Crystal	Space group	Functional	Result
Co7 Fe9	Pm-3m	DFT (r2SCAN)	unit cell volume 181.9 Å³; number of atoms in the cell 16
Zn3ZrS5	Pmc21	r2SCAN+rVV10	unit cell volume (Z = 8) 1488 Å³
Ge1 Se1 Sn1 Te1	R-3m	DFT-PBEsol	unit cell volume (hexagonal axes) 623.8 Å³; number of formula units Z 6; volume per atom 25.99 Å³
Co7 Fe2 Mn1 Pt2	Pmm2	PET-OMat-S (machine-learned potential)	unit cell volume (Z = 1) 144.1 Å³
skutterudite iridium triphosphide	-	DFT (r2SCAN)	unit cell volume 520.3 Å³; number of atoms in the cell 32
Ir	Cmcm	vdW-DF-C09	unit cell volume (4 atoms) 57.02 Å³
AgMnTe2	Ibam	r2SCAN+rVV10	unit cell volume (Z = 4) 439.5 Å³
CaPb4S5	Immm	PET-OMAD-S (machine-learned potential)	unit cell volume 503.4 Å³; number of atoms in the cell 20
P4 Pd1 Se8 Zr8	R3m	DFT (r2SCAN)	unit cell volume (hexagonal axes, 63 atoms) 1404 Å³
Cd1 Pb2 Rh3	P6/mmm	DFT (r2SCAN)	unit cell volume (6 atoms) 123.0 Å³
Al10 O16 Zn1	R3m	DFT (r2SCAN)	unit cell volume (hexagonal axes, Z = 3) 751.7 Å³
La1 O9 Pu2 Rb3	P3m1	DFT (r2SCAN)	unit cell volume (Z = 1) 252.1 Å³
Ga6 H3 P7	P1	DFT (r2SCAN)	unit cell volume 290.7 Å³; number of atoms in the cell 16
Te6 Zr5	P-3m1	DFT-PBEsol	unit cell volume 824.3 Å³; number of atoms in the cell 33; volume per atom 24.98 Å³
Br1 Cl1 F2 Pb2	P4mm	DFT-PBEsol	unit cell volume (Z = 1) 124.6 Å³
C1 N1 Zr2	P4/nmm	DFT (r2SCAN)	unit cell volume 100.6 Å³; number of atoms in the cell 8